First-principles data

Crystal  Space group  Theory  Result
Al$_{2}$V$_{5}$C$_{3}$  No. 166  r2SCAN  volume of the conventional unit cell (hexagonal axes, 30 atoms) 337.5 Å³; volume per atom 11.25 Å³
GaSbO4  I41md  HSE06  volume of the conventional unit cell 257.0 Å³; number of atoms in the cell 24; volume per atom 10.71 Å³
In$_{3}$AlO$_{6}$  No. 146  MACE-MPA-0 (machine-learned potential)  volume of the conventional unit cell (hexagonal axes) 357.0 Å³; number of formula units Z 3; volume per atom 11.90 Å³
ordered Ga$_{2}$Se$_{2}$Te$_{0.5}$S$_{0.5}$  No. 25  PBEsol  volume of the conventional unit cell (20 atoms) 556.3 Å³
Y2Si  Pmma  r2SCAN  volume of the conventional unit cell 1242 Å³; number of formula units Z 16; volume per atom 25.87 Å³
BaCa2Y6O12  P-6  r2SCAN  volume of the conventional unit cell 304.9 Å³; number of formula units Z 1
CoPt4  I4/mmm  PBEsol  volume of the conventional unit cell (10 atoms) 141.9 Å³
KCu4As3  P4/mmm  PBEsol  volume of the conventional unit cell (Z = 1) 144.8 Å³